formula  symmetry  case  method  remark  total moment difference (final − initial) [μ_B]
monoclinic magnesium zinc selenide MgZnSe2  Cm, No. 8  neutral vacancy on the Zn sublattice (V_{Zn}), Wyckoff 2a, (x, y, z) = (0.75, 0, 0.25), Zn-rich chemical potentials  r²SCAN+rVV10  -  0.0
triclinic barium titanium oxide Ba4Ti11O26  P1, No. 1  neutral vacancy on the Ti sublattice (V_{Ti}), Wyckoff 1a, (x, y, z) = (0.12, 0.87, 0.32), Ti-rich chemical potentials  r2SCAN  -  0.0
tetragonal tantalum vanadium oxide TaVO4  I4_1md, No. 109  neutral vacancy on the O sublattice (v_{O}), Wyck. 8b, frac. coords. 0 0.3 0.48, O-rich environment  r²SCAN+U  -  2
gamma-Sr2GeSe4  -  neutral vacancy on the Ge sublattice (V_{Ge}), Ge-rich limit  r²SCAN+rVV10  ends as Se on Ge's site beside a vacancy of Se  0.0